Simulation summary

| Compound | Symmetry | Case | Functional | Remark | Formation energy [eV/atom] |
|---|---|---|---|---|---|
| cubic Cl₆IrNaRb₂ | Fm-3m, no. 225 | - | PBEsol | - | -1.42 |
| CrB-type GeY | - | - | r2SCAN-L | doubtful: it includes the strain energy of another functional's geometry | -0.92 |
| Pt27Cu5 | I4/mmm | - | r²SCAN | - | -0.10 |
| rhombohedral AgCaCl₆ | R-3m, no. 166 | - | SevenNet-0 (machine-learned potential) | - | -0.99 |
| orthorhombic AuBa₄CuMg₂Sn₄ | Imm2, no. 44 | - | PBEsol | - | -0.52 |
| tetragonal Be₄KP₃ | P4/mmm, no. 123 | - | r²SCAN | - | -0.47 |
| tetragonal C₂Hf₃V₂ | I4/mmm, no. 139 | - | r²SCAN | - | -0.59 |
| cubic Co₂MgNb | Fm-3m, no. 225 | - | MACE-MPA-0 (machine-learned potential) | - | -0.07 |
| InGaTe2 | I222 | - | PET-MAD-S 1.6 (machine-learned potential) | - | -0.32 |
| tetragonal Ga₂PtSrZn | I-4m2, no. 119 | - | r²SCAN | - | -0.63 |
| tetragonal BeLaOPt | P4/nmm, no. 129 | - | PBEsol | - | -1.84 |
| trigonal Al₂C₂Nb₃Zr | P3m1, no. 156 | - | r²SCAN | - | -0.63 |
| Ba2LuCu3O6 | P4/mmm | - | r²SCAN | - | -2.11 |
| tetragonal CePo₂ | P4/nmm, no. 129 | - | r2SCAN+rVV10 | - | -1.24 |
| Ru₀.₂₅Al₃.₇₅C₃ | R-3m, no. 166 | statistically disordered mixed crystal | r²SCAN | - | -0.10 |
| orthorhombic MgRh₅ | Cmmm, no. 65 | - | r²SCAN | - | -0.12 |